Simulation summary

DFT (PBE) predicts that indium niobate (InNbO₄) (space group P2₁/c) has a unit cell volume of 140.6 Å³, a number of formula units Z of 2 and a volume per atom of 11.72 Å³.
r2SCAN meta-GGA predicts that the V-Ni-Pt compound VNi₄Pt₄ (space group P1) has a unit cell volume of 117.5 Å³ and a number of formula units Z of 1.
r2SCAN meta-GGA gives Ag3Sb (space group Fm-3m) a unit cell volume (16 atoms) of 316.0 Å³.
MACE-MPA-0 (machine-learned potential) gives ordered Ir₂Si₀.₅Ge₀.₅ (space group P6̄m2) a unit cell volume (6 atoms) of 85.33 Å³.
r2SCAN meta-GGA gives Ti₄O₃N₂ (space group C2/m) a unit cell volume of 350.6 Å³ and a number of formula units Z of 4.
PET-MAD-S 1.6+D3(BJ) (machine-learned potential) gives Mg₂SeTe (space group P3m1) a unit cell volume of 117.4 Å³, a number of formula units Z of 1 and a volume per atom of 29.34 Å³.
r2SCAN meta-GGA gives the Ti-Rh compound TiRh₇ (space group Fm3̄m) a unit cell volume (Z = 4) of 441.8 Å³.
MACE-MPA-0 (machine-learned potential) predicts that the hafnium zirconium molybdenum oxide HfZrMo₂O₁₀ (space group P1̄) has a unit cell volume of 243.3 Å³ and a number of formula units Z of 1.
MACE-MPA-0 (machine-learned potential) predicts that the Na-Mg-Sn compound Na₂MgSn (space group P6₃/mmc) has a unit cell volume (Z = 2) of 220.5 Å³.
r2SCAN meta-GGA predicts that Mg3Pd2Ag3 (space group P-62m) has a unit cell volume (Z = 1) of 137.2 Å³.
PET-OMat-S (machine-learned potential) predicts that the strontium molybdenum fluoride SrMoF₆ (space group Fm3̄m) has a unit cell volume of 692.5 Å³ and a number of atoms in the cell of 32.
SevenNet-l3i5 (machine-learned potential) gives Ba₂La₆Te₅S₃ (space group Imm2) a unit cell volume of 1064 Å³ and a number of formula units Z of 2.
r²SCAN+SOC predicts that the Sc-Pt-Sn compound ScPtSn (space group F4̄3m) has a unit cell volume of 258.5 Å³ and a number of atoms in the cell of 12.
DFT (PBE) predicts that layered perovskite Sr2RuO4 (space group I4/mmm) has a unit cell volume of 195.6 Å³ and a number of atoms in the cell of 14.
r²SCAN+D3(BJ) gives CsKScBiSe₄ (space group P2/m) a unit cell volume of 236.6 Å³ and a number of formula units Z of 1.
SevenNet-0 (machine-learned potential) gives La3Ti2N6 (space group I4/mmm) a unit cell volume of 322.6 Å³ and a number of atoms in the cell of 22.